Within HSE06 + SOC, hole carriers in monoclinic BaSn₂O₃ (space group C2/c) is found to have a Seebeck coefficient at 300 K and a carrier concentration of 1e+18 cm⁻³ of 544 μV/K, a Seebeck coefficient at 300 K and a carrier concentration of 1e+19 cm⁻³ of 346 μV/K, a Seebeck coefficient at 300 K and a carrier concentration of 1e+20 cm⁻³ of 154 μV/K and a Seebeck coefficient at 300 K and a carrier concentration of 1e+21 cm⁻³ of 33 μV/K.

Within HSE06 + SOC, electrons in LaTiGe3 (space group P63/mmc) is found to have a Seebeck coefficient at 300 K and a carrier concentration of 1e+18 cm⁻³ of -10 μV/K, a Seebeck coefficient at 300 K and a carrier concentration of 1e+19 cm⁻³ of -10 μV/K, a Seebeck coefficient at 300 K and a carrier concentration of 1e+20 cm⁻³ of -11 μV/K and a Seebeck coefficient at 300 K and a carrier concentration of 1e+21 cm⁻³ of -10 μV/K.

Hole carriers in monoclinic ordered SnTe₀.₂S₀.₈ (space group C2/m) was studied in HSE06 + SOC, where its Seebeck coefficient at 300 K and a carrier concentration of 1e+19 cm⁻³ equals 111 μV/K and its Seebeck coefficient at 300 K and a carrier concentration of 1e+20 cm⁻³ equals 45 μV/K.

Within HSE06 + SOC, electron carriers in monoclinic Cs₃VO(CO₃)(O₂)₂ (space group Cm) (remark: The electrons are so heavy that they may hop rather than move in bands, which the calculation assumes) is found to have a Seebeck coefficient at 300 K and a carrier concentration of 1e+18 cm⁻³ of -674 μV/K, a Seebeck coefficient at 300 K and a carrier concentration of 1e+19 cm⁻³ of -476 μV/K, a Seebeck coefficient at 300 K and a carrier concentration of 1e+20 cm⁻³ of -280 μV/K and a Seebeck coefficient at 300 K and a carrier concentration of 1e+21 cm⁻³ of -101 μV/K.

Electron carriers in cubic PrRh₃C (space group Pm3̄m) was studied in r2SCAN + SOC (remark: The undoped crystal's own electrons and holes change the coefficient by 10 μV/K or more up to 10²¹ per cm³ at 300 K, up to 10²¹ at 600 K and up to 10²¹ at 900 K, and the second set's often at heavier doping and lower temperature too. Those values hang on the overlap, and on giving electrons and holes the same relaxation time. r2SCAN can close a real gap. In the DFT code and without spin-orbit coupling, HSE06 gives these bands no gap), where its Seebeck coefficient at 300 K and a carrier concentration of 1e+18 cm⁻³ equals -6 μV/K, its Seebeck coefficient at 300 K and a carrier concentration of 1e+19 cm⁻³ equals -6 μV/K, its Seebeck coefficient at 300 K and a carrier concentration of 1e+20 cm⁻³ equals -6 μV/K and its Seebeck coefficient at 300 K and a carrier concentration of 1e+21 cm⁻³ equals -7 μV/K.

Electron carriers in monoclinic SrZrV₂O₈ (space group C2/m) was studied in r2SCAN + SOC, where its Seebeck coefficient at 300 K and a carrier concentration of 1e+18 cm⁻³ equals -545 μV/K, its Seebeck coefficient at 300 K and a carrier concentration of 1e+19 cm⁻³ equals -349 μV/K, its Seebeck coefficient at 300 K and a carrier concentration of 1e+20 cm⁻³ equals -167 μV/K and its Seebeck coefficient at 300 K and a carrier concentration of 1e+21 cm⁻³ equals -36 μV/K.

Hole carriers in monoclinic SnSe₃ (space group P2₁/m) was studied in HSE06 + SOC, where its Seebeck coefficient at 300 K and a carrier concentration of 1e+18 cm⁻³ equals 11 μV/K, its Seebeck coefficient at 300 K and a carrier concentration of 1e+19 cm⁻³ equals 11 μV/K, its Seebeck coefficient at 300 K and a carrier concentration of 1e+20 cm⁻³ equals 15 μV/K and its Seebeck coefficient at 300 K and a carrier concentration of 1e+21 cm⁻³ equals 15 μV/K.

Within r2SCAN + SOC, holes in SrSm2Al2O7 (space group I4/mmm) is found to have a Seebeck coefficient at 300 K and a carrier concentration of 1e+18 cm⁻³ of 624 μV/K, a Seebeck coefficient at 300 K and a carrier concentration of 1e+19 cm⁻³ of 426 μV/K, a Seebeck coefficient at 300 K and a carrier concentration of 1e+20 cm⁻³ of 232 μV/K and a Seebeck coefficient at 300 K and a carrier concentration of 1e+21 cm⁻³ of 84 μV/K.

Electron carriers in monoclinic AgCdInSe₃ (space group Cm) was studied in HSE06 + SOC, where its Seebeck coefficient at 300 K and a carrier concentration of 1e+18 cm⁻³ equals -202 μV/K and its Seebeck coefficient at 300 K and a carrier concentration of 1e+19 cm⁻³ equals -68 μV/K.

Electron carriers in beta-BaZn₂As₂ was studied in r2SCAN + SOC (remark: The undoped crystal's own electrons and holes change the coefficient by 10 μV/K or more up to 10¹⁹ per cm³ at 300 K, up to 10¹⁹ at 600 K and up to 10²⁰ at 900 K, and the second set's often at heavier doping and lower temperature too. Those values hang on the overlap, and on giving electrons and holes the same relaxation time. r2SCAN can close a real gap. HSE06 gives these bands a gap of 0.27 eV), where its Seebeck coefficient at 300 K and a carrier concentration of 1e+18 cm⁻³ equals -28 μV/K, its Seebeck coefficient at 300 K and a carrier concentration of 1e+19 cm⁻³ equals -100 μV/K and its Seebeck coefficient at 300 K and a carrier concentration of 1e+20 cm⁻³ equals -47 μV/K.

Within HSE06 + SOC, electrons in SiAsSe3 (space group R-3) is found to have a Seebeck coefficient at 300 K and a carrier concentration of 1e+18 cm⁻³ of -564 μV/K, a Seebeck coefficient at 300 K and a carrier concentration of 1e+19 cm⁻³ of -367 μV/K, a Seebeck coefficient at 300 K and a carrier concentration of 1e+20 cm⁻³ of -183 μV/K and a Seebeck coefficient at 300 K and a carrier concentration of 1e+21 cm⁻³ of -59 μV/K.

Electron carriers in monoclinic KAlF₄ (space group P2₁/m) was studied in r2SCAN + SOC, where its Seebeck coefficient at 300 K and a carrier concentration of 1e+18 cm⁻³ equals -422 μV/K, its Seebeck coefficient at 300 K and a carrier concentration of 1e+19 cm⁻³ equals -229 μV/K and its Seebeck coefficient at 300 K and a carrier concentration of 1e+20 cm⁻³ equals -77 μV/K.

Hole carriers in tetragonal Ca(AsF₆)₂ (space group P4̄m2) was studied in r2SCAN + SOC (remark: The holes are so heavy that they may hop rather than move in bands, which the calculation assumes), where its Seebeck coefficient at 300 K and a carrier concentration of 1e+18 cm⁻³ equals 772 μV/K, its Seebeck coefficient at 300 K and a carrier concentration of 1e+19 cm⁻³ equals 573 μV/K, its Seebeck coefficient at 300 K and a carrier concentration of 1e+20 cm⁻³ equals 376 μV/K and its Seebeck coefficient at 300 K and a carrier concentration of 1e+21 cm⁻³ equals 186 μV/K.

Within HSE06 + SOC, hole carriers in rhombohedral MgC₂S₂O₆F₆ (space group R3̄) (remark: The holes are so heavy that they may hop rather than move in bands, which the calculation assumes) is found to have a Seebeck coefficient at 300 K and a carrier concentration of 1e+18 cm⁻³ of 862 μV/K, a Seebeck coefficient at 300 K and a carrier concentration of 1e+19 cm⁻³ of 664 μV/K, a Seebeck coefficient at 300 K and a carrier concentration of 1e+20 cm⁻³ of 465 μV/K and a Seebeck coefficient at 300 K and a carrier concentration of 1e+21 cm⁻³ of 267 μV/K.

Within r2SCAN + SOC, hole carriers in monoclinic ordered K₀.₅Na₀.₅MgSi₂O₅F (space group C2/m) (remark: The holes are so heavy that they may hop rather than move in bands, which the calculation assumes) is found to have a Seebeck coefficient at 300 K and a carrier concentration of 1e+18 cm⁻³ of 740 μV/K, a Seebeck coefficient at 300 K and a carrier concentration of 1e+19 cm⁻³ of 542 μV/K, a Seebeck coefficient at 300 K and a carrier concentration of 1e+20 cm⁻³ of 344 μV/K and a Seebeck coefficient at 300 K and a carrier concentration of 1e+21 cm⁻³ of 148 μV/K.

Hole carriers in cubic NH₄BPO₄F (space group P2₁3) was studied in HSE06 + SOC (remark: The holes are so heavy that they may hop rather than move in bands, which the calculation assumes), where its Seebeck coefficient at 300 K and a carrier concentration of 1e+18 cm⁻³ equals 816 μV/K, its Seebeck coefficient at 300 K and a carrier concentration of 1e+19 cm⁻³ equals 617 μV/K, its Seebeck coefficient at 300 K and a carrier concentration of 1e+20 cm⁻³ equals 418 μV/K and its Seebeck coefficient at 300 K and a carrier concentration of 1e+21 cm⁻³ equals 215 μV/K.

Within HSE06 + SOC, hole carriers in rhombohedral CuInTeS (space group R3m) is found to have a Seebeck coefficient at 300 K and a carrier concentration of 1e+18 cm⁻³ of -23 μV/K, a Seebeck coefficient at 300 K and a carrier concentration of 1e+19 cm⁻³ of -24 μV/K, a Seebeck coefficient at 300 K and a carrier concentration of 1e+20 cm⁻³ of -25 μV/K and a Seebeck coefficient at 300 K and a carrier concentration of 1e+21 cm⁻³ of 27 μV/K.

Within HSE06 + SOC, holes in AgRh(SO4)2 (space group C2/m) is found to have a Seebeck coefficient at 300 K and a carrier concentration of 1e+18 cm⁻³ of 688 μV/K, a Seebeck coefficient at 300 K and a carrier concentration of 1e+19 cm⁻³ of 490 μV/K, a Seebeck coefficient at 300 K and a carrier concentration of 1e+20 cm⁻³ of 292 μV/K and a Seebeck coefficient at 300 K and a carrier concentration of 1e+21 cm⁻³ of 103 μV/K.

Within r2SCAN + SOC, electron carriers in rutile GeO₂ is found to have a Seebeck coefficient at 300 K and a carrier concentration of 1e+18 cm⁻³ of -324 μV/K, a Seebeck coefficient at 300 K and a carrier concentration of 1e+19 cm⁻³ of -144 μV/K and a Seebeck coefficient at 300 K and a carrier concentration of 1e+20 cm⁻³ of -39 μV/K.

Within HSE06 + SOC, hole carriers in erniggliite (Tl₂SnAs₂S₆) is found to have a Seebeck coefficient at 300 K and a carrier concentration of 1e+18 cm⁻³ of 655 μV/K, a Seebeck coefficient at 300 K and a carrier concentration of 1e+19 cm⁻³ of 458 μV/K, a Seebeck coefficient at 300 K and a carrier concentration of 1e+20 cm⁻³ of 274 μV/K and a Seebeck coefficient at 300 K and a carrier concentration of 1e+21 cm⁻³ of 122 μV/K.

Electron carriers in orthorhombic Ca₃PbH₂ (space group Cmcm) was studied in r2SCAN + SOC (remark: The undoped crystal's own electrons and holes change the coefficient by 10 μV/K or more up to 10¹⁸ per cm³ at 300 K, up to 10¹⁹ at 600 K and up to 10¹⁹ at 900 K, and the second set's often at heavier doping and lower temperature too. Those values hang on the gap, and on giving electrons and holes the same relaxation time. r2SCAN usually makes a gap too narrow. HSE06 gives these bands a gap of 0.26 eV), where its Seebeck coefficient at 300 K and a carrier concentration of 1e+18 cm⁻³ equals -263 μV/K, its Seebeck coefficient at 300 K and a carrier concentration of 1e+19 cm⁻³ equals -183 μV/K and its Seebeck coefficient at 300 K and a carrier concentration of 1e+20 cm⁻³ equals -54 μV/K.

Within HSE06 + SOC, hole carriers in monoclinic Cu₂HgSiSe₂S₂ (space group C2) is found to have a Seebeck coefficient at 300 K and a carrier concentration of 1e+18 cm⁻³ of 457 μV/K, a Seebeck coefficient at 300 K and a carrier concentration of 1e+19 cm⁻³ of 268 μV/K, a Seebeck coefficient at 300 K and a carrier concentration of 1e+20 cm⁻³ of 129 μV/K and a Seebeck coefficient at 300 K and a carrier concentration of 1e+21 cm⁻³ of 72 μV/K.

Within r2SCAN + SOC, electron carriers in rhombohedral NaBa₃BiO₆ (space group R3̄c) is found to have a Seebeck coefficient at 300 K and a carrier concentration of 1e+18 cm⁻³ of -425 μV/K, a Seebeck coefficient at 300 K and a carrier concentration of 1e+19 cm⁻³ of -233 μV/K, a Seebeck coefficient at 300 K and a carrier concentration of 1e+20 cm⁻³ of -81 μV/K and a Seebeck coefficient at 300 K and a carrier concentration of 1e+21 cm⁻³ of -18 μV/K.

Hole carriers in cubic Tl₃VSe₄ (space group I4̄3m) was studied in HSE06 + SOC, where its Seebeck coefficient at 300 K and a carrier concentration of 1e+18 cm⁻³ equals 721 μV/K, its Seebeck coefficient at 300 K and a carrier concentration of 1e+19 cm⁻³ equals 522 μV/K, its Seebeck coefficient at 300 K and a carrier concentration of 1e+20 cm⁻³ equals 325 μV/K and its Seebeck coefficient at 300 K and a carrier concentration of 1e+21 cm⁻³ equals 134 μV/K.